DFT results

formula	space group	method	result
NiAuSn₂ intermetallic	Pmmn, orthorhombic	r2SCAN+rVV10	unit-cell volume 157.3 Å³; number of atoms in the cell 8
Sr₂OI₂	Ibam, orthorhombic	r2SCAN+rVV10	unit cell volume (20 atoms) 625.0 Å³; volume per atom 31.25 Å³
cerium magnesium aluminum carbide CeMgAl₄C₄	P3̄m1, trigonal	DFT-r2SCAN	conventional cell volume (Z = 2) 246.0 Å³
spinel Yb₂MgS₄	-	DFT-r2SCAN	cell volume 1334 Å³; number of atoms in the cell 56; volume per atom 23.83 Å³
ordered AlAs₀.₂₅Sb₀.₇₅	I4̄2m, tetragonal	SCAN	conventional cell volume 441.7 Å³; number of atoms in the cell 16
Y₂CoNi₂ intermetallic	Immm, orthorhombic	DFT-r2SCAN	unit cell volume 178.1 Å³; number of atoms in the cell 10
Sb₂AsPO₁₀	C2, monoclinic	PET-OMAD-S (machine-learned potential)	volume of the unit cell (Z = 2) 368.0 Å³
WGe2	I4/mmm	DFT (LDA)	unit cell volume (6 atoms) 87.66 Å³